DFT (r2SCAN) run on Ca2 Mg1 O6 Ru1 (space group C2/m, monoclinic) finished: bulk over shear modulus = 2.51, longitudinal sound speed = 7.16 km/s, transverse sound speed = 3.65 km/s, mean sound speed = 4.09 km/s, Debye temperature = 541 K, minimum lattice thermal conductivity = 1.6 W/(m K)
r2SCAN+D3(BJ)-ATM run on Re3 S2 Se1 Te3 (space group Cm, monoclinic), external pressure of 6 GPa finished: volume = 20 Å³/atom
DFT (r2SCAN) run on Ga3 Hf2 Rh1 (space group P63/mmc, hexagonal) finished: elastic constant (C11) = 222 GPa, elastic constant (C12) = 144 GPa, elastic constant (C13) = 78.9 GPa, elastic constant (C33) = 252 GPa, elastic constant (C44) = 80.4 GPa
DFT (r2SCAN) run on elpasolite Cs2NaLaF6 finished: mean Bader basin volume (Cs) = 34.5 Å³, mean Bader basin volume (Na) = 8.1 Å³, mean Bader basin volume (La) = 18.2 Å³, mean Bader basin volume (F) = 17.1 Å³
hybrid DFT (HSE06) run on CaPdAuBi (space group F-43m) finished: calculated band gap = 0.0 eV
DFT (r2SCAN) run on Ga2 O5 Zn2 (space group P63/mmc, hexagonal) finished: density = 5.94 g/cm³, energy above competing phases = 88 meV/atom, cohesive energy = 4.38 eV/atom
DFT (r2SCAN) run on B5Co89P6 glass (remark: a learned potential made the glass; some cells are partly ordered) finished: harmonic heat capacity (500 K) = 0.438 J/(g K), harmonic heat capacity (600 K) = 0.443 J/(g K)
r2SCAN + SOC run on As1 Ca4 N1 Se1 (space group I4mm, tetragonal), conduction electrons finished: Seebeck coefficient at 900 K (doping 1e+18 per cm³) = -543 μV/K, Seebeck coefficient at 900 K (doping 1e+19 per cm³) = -347 μV/K, Seebeck coefficient at 900 K (doping 1e+20 per cm³) = -166 μV/K
r2SCAN+rVV10 run on Fm-3m Pt(100) on R-3m NaRhO2(10-14) (remark: this method failed a lab check: work of separation) finished: work of separation = 2.09 J/m²
r2SCAN+rVV10 run on Ba6 Bi2 N1 O1 (space group Fm-3m, cubic) finished: reflectance (450 nm) = 33 %, reflectance (550 nm) = 32 %, reflectance (633 nm) = 28 %, reflectance (650 nm) = 27 %
r2SCAN+rVV10 run on ScPS4 (space group P-1) finished: layer thickness between outermost nuclei = 4.91 Å, layer spacing in the crystal = 6.66 Å, shortest contact between layers = 3.52 Å
r2SCAN with hybrid band edges run on 4H-SiC/amorphous Sr0.6Si0.4O1.4 interface (remark: a learned potential made the glass) finished: hole barrier = 1.759 eV
hybrid DFT (HSE06) run on Al1 Cr4, (110)-cut slab, ~9 Å slab cut parallel to the {310} planes of the cubic parent structure finished: work function = 3.9 eV
r2SCAN with HSE06 band edges run on Ge1 O6 Sr1 Te1 (space group P312, trigonal), vacant Ge site (Va_Ge), optimal growth conditions for forming the defect finished: formation energy with Fermi level in mid gap = 6.85 eV
hybrid DFT (HSE06) run on Ga1 In1 O4 Zn1 (space group P2/m, monoclinic), complex of a vacant Zn site and Al incorporated on the Zn sublattice (Va_Zn–Al_Zn), ordered alloy finished: metastable transition level above valence band (+1/0) = 0.99 eV, metastable transition level below conduction band (+1/0) = 2.00 eV, metastable transition level above valence band (0/-1) = 0.81 eV, metastable transition level below conduction band (0/-1) = 2.17 eV
DFT (r2SCAN) run on In1 Zr5 (space group P-62m, hexagonal) finished: energy of formation = -0.1 eV/atom